Simulation summary

triclinic CuO4W by Boltzmann equation in r2SCAN+U -> coherence fraction κC/κL at 300 K (r2SCAN+U, BTE) 5.00 %, average phonon linewidth-to-frequency ratio at 300 K from the Boltzmann transport equation with r2SCAN+U 1.70 %